Hf₂FeGe [P2₁/m] by DFT-r2SCAN => states at the Fermi level 0.45 per eV per atom
alpha-quartz silicon dioxide [P3₂21], As_Si-Hᵢ pair by DFT-r2SCAN => transition level above valence band (0/-2) 6.00 eV
a-Zr-N (33 at.% N, balance Zr) by DFT-r2SCAN (remark: a learned potential made the glass; some cells are partly ordered; this method failed its lab check) => total thermal conductivity (600 K) 6.86 W/(m K)
hexagonal tungsten monocarbide, Sc_W defect, 1 in every 18 substituted by r2SCAN+rVV10 => density of states within about 0.4 eV of the Fermi level 0.288 states/eV per atom
Au₃Ga₂Bi [Pmmn] by DFT-r2SCAN => quadrupole coupling size (Bi) 288 MHz, highest NQR line (Bi) 47.8 MHz
film of cubic Mo(110) on hexagonal Pd₂Ge(10-10) by r2SCAN+rVV10 => work of separation 3.96 J/m², shortest distance across 2.59 Å, contact potential 0.0113 eV
Fr₂RbMoF₆ [Fm-3m] by r2SCAN+U => formation energy -2.98 eV/atom
TaWCr2 [Fm-3m] by DFT-r2SCAN => volume 14.1 Å³/atom
AcBiTiO6 [P-31c] by DFT-r2SCAN => mean electron effective mass 0.78 m_e
Cr₂O(PO₄) [C2/c], T = 300 K by r2SCAN+U => frequency below which heat is carried (50%) 89 cm-1, frequency below which heat is carried (90%) 265 cm-1
Cs₂ReCl₅F [I4mm] by r2SCAN+rVV10 => Neel temperature 7.6 K, mean field temperature 19 K, Curie Weiss temperature -33 K, magnon bandwidth 4.5 meV, fastest magnon speed 3.4 km/s
Ba₂LaIr [R3m] by DFT-r2SCAN => interband ε2 (3 eV) 8.1, interband ε2 (5 eV) 3.6